{"compound": "Cs5HBr3F", "space_group": "Cm", "method": "r2SCAN meta-GGA", "calculated lowest direct bandgap [eV]": 3.683}
{"compound": "SrY2F8", "space_group": "C2", "method": "DFT-LDA", "calculated lowest direct bandgap [eV]": 6.400}
{"compound": "elpasolite Cs₂KGaF₆", "system": "+3% [001] uniaxial strain", "method": "HSE06 hybrid DFT", "calculated lowest direct bandgap [eV]": 8.379, "energy relative to the unstrained structure [meV atom⁻¹]": 2.231, "applied uniaxial stress (σ > 0 for tension) [GPa]": 1.393}
{"compound": "KInCl₃", "space_group": "#146", "system": "+1% isotropic strain within the (0001) plane", "method": "HSEsol", "calculated lowest direct bandgap [eV]": 3.333}
{"compound": "BaSrBiF", "space_group": "P4/nmm", "method": "r2SCAN meta-GGA", "calculated lowest direct bandgap [eV]": 1.131}
{"compound": "KTlCdSnTe₄", "space_group": "#23", "method": "OFR2", "calculated lowest direct bandgap [eV]": 1.262}
{"compound": "AlB4N5", "space_group": "I-4m2", "system": "-0.5% biaxial strain in the (100) plane", "method": "GFN1-xTB (tight binding)", "calculated lowest direct bandgap [eV]": 2.278}
{"compound": "Cu2CdGeSe3Te", "space_group": "Cm", "system": "+1% uniaxial strain along [010]", "method": "evGW@r2SCAN", "calculated lowest direct bandgap [eV]": 0.232}
{"compound": "SrInCuS3", "space_group": "Cmcm", "method": "HSEsol", "calculated lowest direct bandgap [eV]": 1.510}
{"compound": "Ba2MgBi2", "space_group": "Cmc21", "method": "HSEsol", "calculated lowest direct bandgap [eV]": 0.869}
{"compound": "Rb₄HfSe₄", "space_group": "#121", "method": "GLLB-SC", "calculated lowest direct bandgap [eV]": 5.436}
{"compound": "PbHg₂ZnSe₄", "space_group": "#6", "method": "BEEF-vdW", "calculated lowest direct bandgap [eV]": 0.729}
{"compound": "HfOBr₂", "space_group": "#160", "system": "under an applied pressure of 0.5 GPa", "method": "r2SCAN meta-GGA", "calculated lowest direct bandgap [eV]": 2.843}
{"compound": "chalcopyrite-type zinc tin phosphide", "system": "+1.6% isotropic strain within the (100) plane", "method": "DFT-LDA", "calculated lowest direct bandgap [eV]": 0.490, "observed": "unstrained ZnSnP2 (I-42d): band gap 1.45 eV (298 K)"}
{"compound": "C₄H₁₂Br₆O₄Ta₂", "space_group": "#2", "system": "under an applied pressure of 0.5 GPa", "method": "HSE12+SOC", "calculated lowest direct bandgap [eV]": 3.938}
{"compound": "arsenic monosulfide (AsS)", "space_group": "#15", "system": "under an applied pressure of 3 GPa", "method": "DFT-LDA", "calculated lowest direct bandgap [eV]": 1.289}